First-principles data

Q: What does r2SCAN give for Zr₂Pd₃Cu [P4mm]?
A: The dimensionless electron–phonon coupling (EPC) strength λ is 0.17, the relative contribution of the three lowest phonon branches to λ is 36 %, the critical temperature for superconductivity is 0.00 K, the T_c (anisotropic) is 0.00 K, the phonon-enhanced Sommerfeld coefficient is 5.0 mJ/(K² mol of formula units) and the spin-summed Fermi-level DOS is 0.30 per eV per atom.

Task: estimate the diffusion Monte Carlo on cohesion (with LDA's fixed nodes) result for aluminium monoxycarbide [Pmc2₁].
Answer: DMC atomization energy per atom 5.78 eV atom⁻¹